{"compound": "chalcopyrite ZnGeSb2", "method": "DFT-HSE06", "volume of the unit cell (Z = 4) [Å³]": 458.1}
{"compound": "BaRhAl4Si2 (barium rhodium aluminum silicide)", "space_group": "No. 123", "method": "PET-OMat-S (machine-learned potential)", "volume of the unit cell [Å³]": 155.8, "number of formula units Z": 1, "volume per atom [Å³]": 19.47}
{"compound": "BaSrRu2O6", "space_group": "Amm2", "method": "DFT-PBEsol", "volume of the unit cell [Å³]": 250.1, "number of formula units Z": 2, "volume per atom [Å³]": 12.50}
{"compound": "Ag2BeSnTe4 (silver beryllium tin telluride)", "space_group": "No. 82", "method": "HSE06+D3", "volume of the unit cell (Z = 2) [Å³]": 458.1}
{"compound": "intermetallic AuAg3In2", "space_group": "No. 38", "method": "DFT-PBEsol", "volume of the unit cell [Å³]": 219.9, "number of formula units Z": 2, "volume per atom [Å³]": 18.33}
{"compound": "Ba2BiTaO6 (barium bismuth tantalum oxide)", "space_group": "No. 25", "method": "rev-vdW-DF2", "volume of the unit cell [Å³]": 176.6, "number of atoms in the cell": 10}
{"compound": "CsCoO2 (cesium cobalt oxide)", "space_group": "No. 122", "method": "DFT-HSE06", "volume of the unit cell (Z = 4) [Å³]": 287.5}
{"compound": "In2Al3GaP4Sb2", "space_group": "No. 8", "method": "PET-OMat-S (machine-learned potential)", "volume of the unit cell (24 atoms) [Å³]": 612.0}
{"compound": "intermetallic Ba2PtBi3", "space_group": "No. 69", "method": "r²SCAN+rVV10", "volume of the unit cell (Z = 8) [Å³]": 1699}
{"compound": "Li2Zr3Sn3N", "space_group": "P63/mcm", "method": "DFT-r2SCAN", "volume of the unit cell [Å³]": 334.1, "number of atoms in the cell": 18}
{"compound": "Pd2CoNiGe2 (palladium cobalt nickel germanide)", "space_group": "No. 115", "method": "DFT-PBEsol", "volume of the unit cell (Z = 1) [Å³]": 79.40}
{"compound": "As2S2Te", "space_group": "I41md", "method": "r²SCAN+D3(BJ)", "volume of the unit cell (20 atoms) [Å³]": 552.0, "volume per atom [Å³]": 27.60}
{"compound": "SnSi5C6", "space_group": "Cm", "method": "SevenNet-l3i5 (machine-learned potential)", "volume of the unit cell [Å³]": 271.9, "number of formula units Z": 2}
{"compound": "SrBi2NiSe5", "space_group": "P21/c", "method": "DFT-r2SCAN", "volume of the unit cell [Å³]": 1899, "number of atoms in the cell": 72}
{"compound": "4H-GeC", "space_group": "P63mc", "method": "DFT (LDA)", "volume of the unit cell [Å³]": 91.43, "number of formula units Z": 4, "volume per atom [Å³]": 11.43}
{"compound": "SnGe", "space_group": "R-3m", "method": "PET-OMAD-S (machine-learned potential)", "volume of the unit cell (hexagonal axes) [Å³]": 342.5, "number of formula units Z": 6}